| formula | space group | functional | result |
|---|---|---|---|
| LaLuAl2O6 | P4/mmm | r2SCAN | unit cell volume (Z = 1) 103.1 Å³ |
| CsPbClI2 | Pmmm | WC | cell volume 205.8 Å³; number of atoms in the cell 5 |
| KLiS | P6_3/mmc | r2SCAN | unit cell volume 136.5 Å³; number of formula units Z 2 |
| Rh5CoAl6 | Cmmm | HSE12 | unit cell volume (24 atoms) 305.3 Å³ |
| ZrGeSi2O8 | Pm | r2SCAN+D3(BJ)-ATM | unit cell volume (12 atoms) 112.0 Å³; volume per atom 9.332 Å³ |
| MgFe3O(PO4)3 | P2_1/m | r2SCAN+U | unit cell volume (Z = 2) 462.8 Å³; volume per atom 11.57 Å³ |
| cubic RbMnF3 | - | PBE | volume of the unit cell (5 atoms) 79.60 Å³ |
| PtNi2Al3 | P-3m1 | MACE-MPA-0 (machine-learned potential) | conventional cell volume 155.5 Å³; number of formula units Z 2 |
| Ru2Zn3 | P4_132 | r2SCAN | cell volume V 283.6 Å³; number of formula units Z 4; volume per atom 14.18 Å³ |
| In2GaAs2Sb | P-3m1 | r2SCAN | conventional cell volume (6 atoms) 139.7 Å³ |
| CrBrCl | Cm | r2SCAN+U+rVV10 | unit-cell volume 148.0 Å³; number of formula units Z 2 |
| HgTe | F-43m | AM05 | cell volume 279.4 Å³; number of atoms in the cell 8 |